Calculated properties

* Al2Fe3Si4 in #63: MACE-MPA-0 (a learned potential that was trained on PBE), at its own relaxed structure and not DFT's volume of the conventional unit cell (Z = 4) 440.6 Å³
* MnCaF6 in #225: r²SCAN+U cell volume (32 atoms) 530.9 Å³
* Ag4FCl3 in #123: SevenNet-0 (machine-learned potential) unit cell volume (Z = 1) 167.4 Å³, volume per atom 20.93 Å³
* CoGeS in #14: r²SCAN unit cell volume (12 atoms) 171.5 Å³
* AgSiF6 in #2: SevenNet-l3i5 (machine-learned potential) unit cell volume 105.7 Å³, number of atoms in the cell 8, volume per atom 13.21 Å³
* Al3Pd2Hf3 in #189: HSE12s conventional cell volume (8 atoms) 146.8 Å³
* Zr2GeSiO8 in #115: LDA volume of the conventional unit cell 289.6 Å³, number of formula units Z 1
* WNb2Si3C6 in #156: PBEsol unit-cell volume (Z = 1) 142.4 Å³